Q: What does HSE06 give for a P substitutional on Al in sapphire (Al₂O₃)?
A: The charge-state transition level (0/2+) referenced to the VBM is 4.76 eV, the charge-state transition level (0/2+) under the CBM is 3.34 eV, the acceptor ionization energy (-/0) is 6.15 eV, the charge-state transition level (-/0) under the CBM is 1.94 eV, the charge-state transition level (2-/-) referenced to the VBM is 6.21 eV and the charge-state transition level (2-/-) under the CBM is 1.89 eV.

Q: What does HSE06 give for a Si substitutional on B in Sr₂BN₂F (No. 62)?
A: The charge-state transition level (0/+) referenced to the VBM is 1.24 eV, the donor ionization energy (0/+) is 2.50 eV, the acceptor ionization energy (-/0) is 1.95 eV and the charge-state transition level (-/0) under the CBM is 1.79 eV.